Compound  Space group  Theory  Remark  Result
Pb2Mn2STe3  No. 12  SOGGA  not the ground state  magnetic moment 9.98 μB per formula unit
ZrICl2  No. 59  r²SCAN+rVV10  -  net magnetic moment per f.u. 0.00 μB
Cu2TiCl6  No. 147  r²SCAN  -  magnetic moment per formula unit 0.00 μB
Cs3PaO4  No. 123  r²SCAN  -  magnetic moment 0.00 μB per formula unit
LiBeGe2P  No. 156  r²SCAN  -  net magnetic moment 0.00 μB per formula unit
LiCd2SbTe  R3m  r²SCAN  -  magnetic moment 0.00 μB/formula unit
MnPt4Zn  No. 123  rev-vdW-DF2  not the ground state  net moment per formula unit 3.95 μB
manganous fluoride  No. 12  r²SCAN+U  the magnetic order is undecided  magnetic moment per formula unit 0.00 μB
Co2(SeO3)F2  No. 62  r²SCAN+U  -  total magnetic moment 0.00 μB/formula unit
Pb3CdRu4O14  No. 53  r²SCAN  the magnetic order is undecided  magnetic moment 0.51 μB per formula unit
SmMn4Al8  No. 139  r²SCAN  4f moments left out  total spin moment 0.00 μB per formula unit
La2FeAlO6  P4/mmm  GGA-PBE  doubtful; another spin order may be lower  net magnetic moment 1.64 μB per formula unit
Hg2ZnTe3  No. 44  r²SCAN+rVV10  -  magnetic moment 0.00 μB per formula unit
Fr2MnBr6  No. 225  r²SCAN+U+rVV10  -  total magnetic moment 0.00 μB per formula unit
zircon-type cerium(III) vanadate  -  MS2  -  net magnetic moment 1.00 μB/formula unit
BaSmFe2O5  No. 123  r²SCAN  4f moments left out  total spin moment 0.00 μB/formula unit